1. MnFeCo16 [C2/m]: hybrid DFT (HSE06) theoretical bandgap energy 0.00 eV
2. Bi4Cu4W7O29(SO3) [P1, triclinic]: DFT (r2SCAN) theoretical bandgap energy 0.00 eV
3. Au3PSe4 [Pmn21]: optB88-vdW theoretical bandgap energy 0.00 eV
4. CsK2BAs2 [C2/c, monoclinic]: hybrid DFT (HSE06) theoretical bandgap energy 2.08 eV